Calculated properties

At the r2SCAN level, TlTiB2O5F in Cc shows a unit-cell volume (40 atoms) of 533.2 Å³.

According to PBE, lanthanum copper oxysulfide in P4/nmm has a volume of the conventional unit cell of 136.8 Å³ and a number of atoms in the cell of 8.

At the r2SCAN level, Be1 Cd1 Ge2 P4 in I-4 shows a cell volume V of 318.1 Å³, a number of formula units Z of 2 and a volume per atom of 19.88 Å³.

At the MACE-MPA-0 (machine-learned potential) level, Cd1 Mn1 Se2 in Cm shows a volume of the conventional unit cell of 226.5 Å³ and a number of atoms in the cell of 8.

At the r2SCAN level, sodium azide in P6/mmm shows a cell volume of 149.3 Å³ and a number of atoms in the cell of 8.

At the TPSS level, C3 Hf1 Si2 in P63mc shows a cell volume of 146.1 Å³ and a number of formula units Z of 2.

According to r2SCAN+rVV10, Ba1 Mg1 Te2 in P21/c has a unit cell volume (Z = 4) of 588.2 Å³.

According to PBE0, Bi2 O5 Sr2 in Pnma has a cell volume of 688.7 Å³, a number of atoms in the cell of 36 and a volume per atom of 19.13 Å³.

At the r2SCAN level, BaTiO2(O2) in Pna21 shows a cell volume V of 385.9 Å³ and a number of formula units Z of 4.

According to r2SCAN, C3 In3 Lu1 in P63/mmc has a unit-cell volume (14 atoms) of 223.6 Å³ and a volume per atom of 15.97 Å³.

According to LC-ωPBE, BaCaOS in P63mc has a conventional cell volume (8 atoms) of 206.4 Å³.

At the r2SCAN level, Ba4 Co1 O12 Ta3 in Im-3m shows a cell volume (40 atoms) of 549.2 Å³.

At the r2SCAN+rVV10 level, Te1 Ti2 in P4/nmm shows a volume of the conventional unit cell of 128.9 Å³, a number of atoms in the cell of 6 and a volume per atom of 21.48 Å³.

According to MACE-MPA-0 (machine-learned potential), double perovskite Ba2ScTaO6 has a cell volume V of 575.0 Å³ and a number of formula units Z of 4.

At the r2SCAN+rVV10 level, Ga1 Te3 Th1 in R-3 shows a unit-cell volume (hexagonal axes) of 1073 Å³, a number of atoms in the cell of 30 and a volume per atom of 35.76 Å³.

According to PET-OMat-S (machine-learned potential), silicon in Ia-3 has a conventional cell volume of 294.7 Å³ and a number of atoms in the cell of 16.